First-principles data

Ag3Hg2In3Te8 (P-4); derived from HSE06, and from the study of doping limits (r2SCAN, against HSE06's band edges); width of the Fermi-level window between the doping limits 0.65 eV